## a-Si₄₀N₄₀O₂₀, interstitial magnesium atom (Mgᵢ)
HSE06 results
remark: this method missed its lab check in oxides; a learned potential made the glass
standard deviation over sites of the vertical charge transition level above the VBM, charge 0 to +1: 0.87 eV

## a-Al₅₀N₅₀, interstitial silver atom (Agᵢ)
HSE06 results
remark: this method missed its lab check in oxides; a learned potential made the glass
standard deviation over sites of the vertical charge transition level above the VBM, charge +2 to +1: 0.55 eV

## a-Sc₄₀O₆₀, substitutional yttrium on the scandium site (Y(Sc))
HSE06 results
remark: this method missed its lab check; a learned potential made the glass; only 3 of 6 sites gave a value
standard deviation over sites of the vertical charge transition level above the VBM, charge +1 to 0: 0.59 eV